[r2SCAN+rVV10] C7H5AgN4 (P21/c): conventional cell volume = 689.5 Å³, number of formula units Z = 4
[r2SCAN meta-GGA] Pd3YAs2 (P-3m1, No. 164): unit cell volume = 105.2 Å³, number of formula units Z = 1